With the learned potential PET-MAD, at its own relaxed structure and not DFT's, we obtain for Mg2In [P63/mmc] a volume after relaxation with a machine learning potential of 22.23 Å³ per atom, a ML-potential energy of formation for structures optimised with the same potential of -0.113 eV per atom and a ML-potential decomposition energy (negative if stable, all structures relaxed with the same potential) of 31 meV per atom.
Calculations on RuTe [Cm, monoclinic] with the learned potential PET-MAD, at its own relaxed structure and not DFT's yield a volume after relaxation with a machine learning potential of 20.88 Å³ per atom, a ML-potential energy of formation for structures optimised with the same potential of -0.058 eV per atom and a ML-potential decomposition energy (negative if stable, all structures relaxed with the same potential) of 238 meV per atom.